CsAu3S2 [P-3m1]
functional: r²SCAN+rVV10
formation energy relative to the convex hull: 0.0 meV/atom
E_coh: 3.58 eV/atom
density: 7.84 g/cm3
spin-orbit-corrected formation energy per atom: -0.498 eV/atom

YScGa6 [P4/mmm]
functional: PET-MAD-S 1.6 (machine-learned potential)
wavenumber of the lowest-lying optical phonon at the Brillouin zone centre (negative if imaginary): 71.22 cm-1

NiSn3(PO4)4 [Pm]
functional: r²SCAN+U and HSE06
wavenumber of the most intense infrared band: 1065 cm-1
IIR of the strongest band: 2124 km/mol
sum of IR intensities: 18250 km/mol
highest LO frequency of the IR-active modes: 1280 cm-1

ordered CuTe0.5S0.5 [R3m]
functional: r2SCAN
imaginary part of the dielectric constant due to interband transitions at 3 eV: 2.1
imaginary part of the dielectric constant due to interband transitions at 5 eV: 6.9